Computed values

rSCAN run on ScRuNiZn (#47) finished: average DOS within approximately ±0.2 eV of the Fermi level = 0.453 states/eV per atom, average vF = 4.501 10⁵ m/s
SOGGA run on Ta2Cr3Mn (#166), cell parameters taken from Ta2V3Mn finished: average DOS within approximately ±0.2 eV of the Fermi level = 1.574 states/eV per atom
GGA-PBEsol run on Cu2Ge2SSe3 (I4/mmm), at 4 GPa finished: average DOS within approximately ±0.2 eV of the Fermi level = 0.466 states/eV per atom
r2SCAN+rVV10 run on TiNi4Au (#216), at 10 GPa finished: average DOS within approximately ±0.2 eV of the Fermi level = 0.584 states/eV per atom
MS2 run on MoNiCuAl (#216), cell parameters taken from TiNiCuAl finished: average DOS within approximately ±0.2 eV of the Fermi level = 0.836 states/eV per atom, average vF = 2.479 10⁵ m/s, degree of spin polarisation around EF = 36.65 %, largest atomic spin magnetic moment = 0.750 μB
v2-sregTM run on Ni7Cu2 (#162) finished: average DOS within approximately ±0.2 eV of the Fermi level = 1.156 states/eV per atom, degree of spin polarisation around EF = -71.39 %, largest atomic spin magnetic moment = 0.599 μB
LDA run on ordered Zr0.5Ti0.5Te2 (#10), [001] axis strained by +2%, remaining dimensions unchanged finished: average DOS within approximately ±0.2 eV of the Fermi level = 0.391 states/eV per atom, E(ε) − E(0) = 3.112 meV/atom, uniaxial tensile stress (negative in compression) = 1.805 GPa
optB88-vdW run on IrAl5 (Pmmm) finished: average DOS within approximately ±0.2 eV of the Fermi level = 0.362 states/eV per atom
HSE06 run on CrB-type NiB, under +6.75% shear between [100] and [010] finished: average DOS within approximately ±0.2 eV of the Fermi level = 0.194 states/eV per atom, average vF = 6.739 10⁵ m/s, E(ε) − E(0) = 16.28 meV/atom, shear stress τ = 9.875 GPa
r²SCAN run on Ta4Nb3 (#139) finished: average DOS within approximately ±0.2 eV of the Fermi level = 1.350 states/eV per atom, GH = 50.78 GPa, aggregate Young's modulus Y (VRH) = 139.9 GPa, stiffness matrix element C11 = 265.5 GPa, stiffness matrix element C12 = 150.9 GPa, stiffness matrix element C13 = 155.8 GPa
GGA-PBEsol run on ordered In0.6Al0.4P (#12), (001) biaxial strain, ε = +1.2% finished: average DOS within approximately ±0.2 eV of the Fermi level = 0.454 states/eV per atom, E(ε) − E(0) = 2.432 meV/atom, mean in-plane stress σ∥ (positive = tensile) = 1.703 GPa
GGA-PBEsol run on InBi (#129), under biaxial strain of +2.4% in the (001) plane, other dimensions fixed (remark: doubtful) finished: average DOS within approximately ±0.2 eV of the Fermi level = 0.320 states/eV per atom
r2SCAN+D3(BJ)-ATM run on ordered Sr2.5Ca0.5Zn2(110) slab (#123), 5.4 Å thick layer (remark: doubtful) finished: average DOS within approximately ±0.2 eV of the Fermi level = 0.845 states/eV per atom
rMS-RPBEl run on Ti2Cu4Ni2B (#139) finished: average DOS within approximately ±0.2 eV of the Fermi level = 1.055 states/eV per atom
vdW-DF-cx run on BaLaZr2O6 (P4/mmm), on the lattice of BaLaTi2O6 finished: average DOS within approximately ±0.2 eV of the Fermi level = 0.280 states/eV per atom
r2SCAN+SOC run on HfTaMo4 (#65) finished: average DOS within approximately ±0.2 eV of the Fermi level = 0.507 states/eV per atom
GGA-PBEsol run on Ti6Bi2N(0001) slab (#164), 14.4 Å thick layer finished: average DOS within approximately ±0.2 eV of the Fermi level = 1.236 states/eV per atom
vdW-DF3-opt1 run on Zr2WC2 (#127) finished: average DOS within approximately ±0.2 eV of the Fermi level = 0.245 states/eV per atom
PBEsol+SOC run on Mo3W3Si2 (R32) finished: average DOS within approximately ±0.2 eV of the Fermi level = 0.468 states/eV per atom
HSE06 run on Sn4HgSeTe4 (#107), under +4.5% shear between [110] and [001] finished: average DOS within approximately ±0.2 eV of the Fermi level = 0.220 states/eV per atom
r²SCAN run on SrMg2Sn2(100) slab (#129), 4.7 Å thick layer (remark: doubtful) finished: average DOS within approximately ±0.2 eV of the Fermi level = 0.300 states/eV per atom
BLYP run on RuCuP (#216), cell parameters taken from RuPdP finished: average DOS within approximately ±0.2 eV of the Fermi level = 0.606 states/eV per atom, average vF = 5.427 10⁵ m/s
GGA-PBEsol run on LaNiAl4Ge2 (#166), under biaxial strain of +2% in the (0001) plane, other dimensions fixed finished: average DOS within approximately ±0.2 eV of the Fermi level = 0.246 states/eV per atom, E(ε) − E(0) = 10.06 meV/atom, mean in-plane stress σ∥ (positive = tensile) = 4.017 GPa
GGA-PBEsol run on LaCo4Al3 (#166) finished: average DOS within approximately ±0.2 eV of the Fermi level = 0.680 states/eV per atom, GH = 32.19 GPa, aggregate Young's modulus Y (VRH) = 88.44 GPa, stiffness matrix element C11 = 224.0 GPa, stiffness matrix element C12 = 99.19 GPa, stiffness matrix element C13 = 68.34 GPa
vdW-DF-cx run on Mo2Co3Al (#65) finished: average DOS within approximately ±0.2 eV of the Fermi level = 0.802 states/eV per atom
r²SCAN run on Pt3Ag (#65) finished: average DOS within approximately ±0.2 eV of the Fermi level = 0.809 states/eV per atom, average vF = 5.177 10⁵ m/s
vdW-DF3-opt2 run on Sc3N2 (#166) finished: average DOS within approximately ±0.2 eV of the Fermi level = 0.611 states/eV per atom
GGA-PBEsol run on Ti3Pt2NiGa3 (#189) finished: average DOS within approximately ±0.2 eV of the Fermi level = 0.637 states/eV per atom
r2SCAN+SOC run on Au2SbTe (#166) finished: average DOS within approximately ±0.2 eV of the Fermi level = 0.481 states/eV per atom, average vF = 9.392 10⁵ m/s
GGA-PBEsol run on Ag2HgPbS2Te2 (#5), -2% [010] uniaxial strain finished: average DOS within approximately ±0.2 eV of the Fermi level = 0.251 states/eV per atom, E(ε) − E(0) = 0.628 meV/atom, uniaxial tensile stress (negative in compression) = -0.346 GPa
HSE06 run on AgAu (#166) finished: average DOS within approximately ±0.2 eV of the Fermi level = 0.224 states/eV per atom, average vF = 16.16 10⁵ m/s
HSE06 run on SrZnPt2Sn (#119) finished: average DOS within approximately ±0.2 eV of the Fermi level = 0.375 states/eV per atom